First-principles data

compound; space group; case; theory; remark; result; measured
Pd3P2S8; P-3m1; -; r2SCAN meta-GGA; -; "hole Fröhlich mass 1.7 m₀; Fröhlich effective mass for electrons 1.2 m₀"; -
CaY₂Mg; No. 99; -; r2SCAN meta-GGA; -; "plasma energy 2.40 eV; rms band velocity at the Fermi level 2.94 ×10⁵ m/s; ρ0 × λ 27.1 ×10⁻¹⁶ Ω m²; smallest intraband plasma frequency 2.13 eV; maximum plasma frequency 2.53 eV; best-axis ρλ 25.9 ×10⁻¹⁶ Ω m²"; -
Sr₂InGaN; No. 11; -; r²SCAN+rVV10; -; "average Bader charge of Sr 1.40 e; average Bader charge of In -0.94 e; average Bader charge of Ga -0.05 e; average Bader charge of N -1.80 e"; -
SrLaMg₂Rh; No. 123; -; r2SCAN meta-GGA; -; ΔEf -0.33 eV per atom; -
YMgZr₂; No. 99; -; r2SCAN meta-GGA; -; "lightness (L*) 82; a* (CIELAB colour) 0.00; color parameter b* 5; C* value in CIELAB color space 5"; -
Cs₂K₃NaH₄F₂; No. 5; ε_biax = +0.5% in the (001) plane; DD-PBE0; -; theoretical band gap Eg 6.07 eV; -
KPb₂TiBr₈; No. 2; -; r²SCAN+U+rVV10; -; ΔEf -1.30 eV per atom; -
AmTeO5; P-1; -; r2SCAN meta-GGA; -; ΔEf -1.84 eV per atom; -
cubic Laves phase UMn₂; -; -; r2SCAN meta-GGA; -; "modulus of rigidity (G) 65.9 GPa; Young's modulus 150 GPa; Poisson coefficient 0.13; mass per unit volume 11.8 g/cm³; bulk modulus under hydrostatic loading 68.1 GPa; A^U 0.00"; density = 12.57 g/cm³ (C15)
ordered SrSe₀.₂S₀.₈; No. 12; S-site N (NS), site multiplicity 4, Wyckoff letter i, coordinates 0.2, 0, 0.3; r²SCAN+rVV10 with HSE06 band edges; further charges may be stable; "ZPL position for hole capture by a center of charge -1 1.65 eV; reorganisation energy λ for hole capture by a centre of charge -1 0.73 eV; mean phonon energy ħω for hole capture at q = -1 21 meV; lower-bound estimate of the Huang–Rhys parameter S for hole trapping in charge state -1 34.9; classical activation energy for non-radiative capture of a hole by the defect with charge -1 0.29 eV; free-to-bound emission peak (radiative hole capture, initial q = -1) 0.92 eV"; -
W2C; Pbcn; dilute Sb solute; r2SCAN meta-GGA; "it replaces W; with a chemical potential of 0.0 eV for the replaced atom"; solution energy referenced to the solute's elemental chemical potential 4.85 eV; -
Y₃PbC; No. 221; -; r2SCAN meta-GGA; -; occupied C 2p band center relative to the Fermi level -2.59 eV; -